Calculated properties

formula	symmetry	case	theory	remark	result
K3Cu2AgC6	C2/m	-	DFT-PBEsol	doubtful: it relaxed to a cell whose proportions differ from the given one's by over 8%	mean electronic relative permittivity 3.838; long-wavelength refractive index (mean over directions) 1.959
Mn(IO3)2	P21, No. 4	-	DFT (r2SCAN)	-	gap slope with pressure -66.8 meV/GPa; calculated gap slope with log volume 1.52 eV; calculated least direct gap slope with log volume 1.64 eV; log moment slope with log volume 0.02; hydrostatic bulk modulus 22.8 GPa
RbKCuP	Pbcm	-	r2SCAN+rVV10	-	density 3.38 g/cm³; energy above competing phases 2 meV/atom; cohesive energy 2.77 eV/atom
Mg2SnTe2Se2	P2	at 6 GPa	hybrid DFT (HSE06)	-	calculated band gap 0.72 eV
LaInSnGe	Pmmm, No. 47	-	DFT (r2SCAN)	-	formation energy -0.52 eV/atom
La2Pt3CuGe4	P-4m2, No. 115	-	DFT (r2SCAN)	-	mean Bader charge (La) 1.64 e; mean Bader charge (Pt) -1.22 e; mean Bader charge (Cu) -0.10 e; mean Bader charge (Ge) 0.12 e
ordered Sr1.5Ca0.5Ni	C2/m, No. 12	-	r2SCAN+rVV10	-	field gradient Vzz (Ca) 2.11 ×10²¹ V/m²; field gradient's asymmetry (Ca) 0.99; quadrupole coupling size (Ca) 2.08 MHz; highest NQR line (Ca) 0.399 MHz
Li8PdO6	R-3, No. 148	-	r2SCAN+SOC	-	valence spin splitting 0.00 meV; valence spin splitting coefficient α 0.00 eV Å; conduction spin splitting 0.00 meV; conduction spin splitting coefficient α 0.00 eV Å
Zr3IrPd2	Cmmm, No. 65	-	DFT (r2SCAN)	-	interband ε2 (3 eV) 10; interband ε2 (5 eV) 13
Na2W2O7	Cmc21, No. 36	-	DFT (r2SCAN)	-	electrons per atom (filled shells, W 5d) 3.1; band centre from the valence band top (filled shells, W 5d) -4.34 eV; electrons per atom (filled shells, O 2p) 4.9; band centre from the valence band top (filled shells, O 2p) -2.51 eV
LaAuSi	P63/mmc, No. 194	-	MACE-MPA-0 (machine-learned potential)	without LO-TO splitting	highest zone-center phonon 236 cm-1
CdIn4Sb4S	R3m	(11-20) surface, ending in CdIn4Sb4S over CdIn4Sb4S	r2SCAN+rVV10	-	outer atoms move out from slab middle (Sb) 0.38 Å; outer atoms move out from slab middle (S) -0.46 Å; outer atoms move out from slab middle (Cd) -0.86 Å